DFT results

formula & symmetry & case & functional & result \\
\hline
CdZn$_{4}$Se$_{2}$Te$_{3}$ & C2/m & under 1.5 GPa & LAK & calculated bandgap energy 0.0 eV \\
Mn(H$_{2}$PO$_{2}$)$_{2}$ & R$\bar{3}$ & - & r2SCAN & formation enthalpy -1.3 eV atom⁻¹ \\
Dy3Ni6Si2 & Im-3m & - & r2SCAN & compression modulus 130 GPa \\
Hf$_{2}$Si$_{3}$ & I$\bar{4}$m2 & (112) facet & r²SCAN+rVV10 & E$_{vac}$ − E$_{F}$ 4.3 eV \\